First-principles data

Task: estimate the PBEsol result for tetragonal LaPtAs (space group I4₁md) ((110) biaxial strain, ε = -1.5%) (remark: without LO-TO splitting).
Answer: highest zone-center phonon 250 cm⁻¹

Q: What does HSE06+SOC give for monoclinic AgP₃Se₆ (space group C2)?
A: The undoped carriers of each sign (900 K) is 1.6e+16 per cm³.

Task: estimate the r2SCAN result for tetragonal ordered AlSb₀.₅As₀.₅ (space group P4̄m2) (SL with (m, n) = (4, 4)).
Answer: volume 26 Å³ per atom

Q: What does r2SCAN give for tetragonal Ta₃Mo₂Au (space group P4/mmm)?
A: The mean interband ε2 from 800 to 2500 nm is 34.

Q: What does r2SCAN give for BiAuO2 (space group C2/c) (remark: without LO-TO splitting)?
A: The highest zone-center phonon is 622 cm⁻¹.

Q: What does r2SCAN give for Ta2Ni9Al (space group P4/mmm)?
A: The reflectance (450 nm) is 61 %, the reflectance (550 nm) is 62 %, the reflectance (633 nm) is 58 % and the reflectance (650 nm) is 58 %.

Q: What does r2SCAN give for In6Te3Se2S (space group P1)?
A: The hole mass (harmonic mean over directions) is 0.286 m_e.

Q: What does HSE06 give for orthorhombic SiP (space group Cmc2₁)?
A: The formation energy is -0.2 eV per atom.
In experiments on it, the formation enthalpy is -61.9 kJ/mol (298 K).

Q: What does HSE06 give for orthorhombic RbFeCl₃·2H₂O (space group Pcca)?
A: The electronic permittivity is 2.66, the refractive index is 1.63, the birefringence is 0.095, the reflectance below the gap is 0.058 and the electronic polarisability is 14.8 Å³ per formula unit.

Task: estimate the r2SCAN result for monoclinic LaBS₃ (space group C2/m).
Answer: elastic constant (C44) 35.1 GPa, elastic constant (C55) 44.0 GPa, elastic constant (C66) 4.0 GPa, elastic constant (C15) 16.4 GPa, elastic constant (C25) -0.4 GPa and elastic constant (C35) 14.6 GPa

Task: estimate the r2SCAN result for Er3Si5 on N-terminated diamond(111).
Answer: interface energy 2.78 J/m²

Q: What does r2SCAN give for monoclinic Mg₃Ru₅P₄ (space group Pm)?
A: The electrons per atom (filled shells, Ru 4d) is 7.5, the band centre from the Fermi level (filled shells, Ru 4d) is -2.80 eV, the electrons per atom (filled shells, P 3p) is 3.7 and the band centre from the Fermi level (filled shells, P 3p) is -5.22 eV.

Q: What does optB86b-vdW give for rock-salt LiBr (space group Fm3̄m)?
A: The elastic constant C33 is 51.3 GPa, the elastic constant C44 is 20.5 GPa and the elastic constant C66 is 20.5 GPa.
Measurements on it find a C44 of 19.3 GPa (rocksalt).

Task: estimate the HSE06 result for monoclinic AuGeSiP₃ (space group Cc).
Answer: calculated least direct gap 0.56 eV

Task: estimate the r²SCAN+SOC result for orthorhombic ordered SrMgSi₀.₅Ge₀.₅ (space group Ima2) (remark: doubtful: it includes the strain energy of another functional's geometry).
Answer: energy relative to the P4mm order -0.035 meV/atom

Task: estimate the r2SCAN result for orthorhombic Al₄SnS₇ (space group Pmn2₁).
Answer: bulk modulus 25 GPa

Task: estimate the r2SCAN result for monoclinic Li₃TaO₄ (space group C2/m) (at a temperature of 300 K).
Answer: lattice thermal conductivity 6.1 W/(m K), isotopically pure lattice thermal conductivity 6.2 W/(m K), lattice thermal conductivity in 100 nm grains 5.1 W/(m K), lattice thermal diffusivity 1.8 mm²/s, isochoric heat capacity 3.34 MJ/(m³ K) and heat capacity weighted anharmonic linewidth percent of frequency 7.2

Q: What does r2SCAN give for tetragonal SrMg₈Zn₄ (space group I4/mmm)?
A: The bulk modulus is 46 GPa.

Task: estimate the r²SCAN+SOC result for LiInMo3O8 (space group P3m1).
Answer: valence spin splitting 0.00 meV and conduction spin splitting 0.00 meV

Task: estimate the r²SCAN+rVV10 result for non-crystalline Zn–Ge–In–Sn–O (20.5 at.% Zn, 10.7 at.% Ge, 5.3 at.% In, 4.5 at.% Sn and 58.9 at.% O) (remark: a learned potential made the glass).
Answer: electronic dielectric constant 3.86 and static dielectric constant 14.1

Q: What does r2SCAN give for orthorhombic Y₇Rh₂S₂ (space group Imm2)?
A: The width of hyperbolic range is 0.00 eV and the mean interband ε2 from 800 to 2500 nm is 33.

Task: estimate the the study of a defect (r²SCAN+rVV10, against HSE06's band edges, with one trapped carrier's self-interaction removed) result for a Li-for-Cd substitution (Li_Cd) in rhombohedral CdAlAsSe (space group R3m).
Answer: defect's formation energy in mid-gap, under the growth that favours it 0.52 eV

Task: estimate the HSE06 result for a Sb-for-Ge substitution (Sb_Ge) in trigonal BaGe₄O₉ (space group P321) (6g site at (0.15, 0.66, 0.59)) (remark: The perfect crystal gains by a distortion that a defect or a carrier set off in another calculation, so it is probably unstable at 0 K, and these numbers are for the undistorted form).
Answer: transition level above valence band (+1/-1) 3.85 eV and transition level below conduction band (+1/-1) 1.41 eV

Q: What does r²SCAN with HSE06 band edges give for a Pb-for-Tl substitution (Pb_Tl) in monoclinic LiTlNd₂Mo₄O₁₆ (space group C2/c) (at the chemical potential limit most favorable to the defect) (remark: further charges may be stable; Its formation energy is below zero at every Fermi level, so either the crystal takes up this defect in bulk, or a competing phase that would limit it isn't listed)?
A: The formation energy with Fermi level at valence band top (charge +1) is -2.72 eV and the formation energy with Fermi level at valence band top (charge 0) is -0.13 eV.